We ran optB86b-vdW on Zr6In3C2As (space group Cm, monoclinic) and found that its N(E) within ~0.4 eV of EF is 0.503 states/eV per atom.
When Sb substituting for Bi in BaInBi4 (space group F-43m) (25% Sb) is calculated with SCAN+rVV10 (remark: doubtful: the cells may differ in a second way, such as a distortion that only some of them made, so their differences needn't come from the stated change), the N(E) within ~0.4 eV of EF is 0.440 states/eV per atom.
When aluminum on the cobalt site in Ta2Co (space group I4/mcm, tetragonal) (1 in 8) is calculated with r2SCAN (remark: doubtful: the average over energy may be far from the value at the Fermi level itself, and can even change the other way), the N(E) within ~0.4 eV of EF is 0.904 states/eV per atom.
We ran HSE06+D3(BJ) on V2SnWS8 (space group Pmm2, orthorhombic) and found that its N(E) within ~0.4 eV of EF is 0.192 states/eV per atom, its spin polarization ratio near the Fermi energy is 19.07 % and its largest atomic spin magnetic moment is 1.228 μ_B.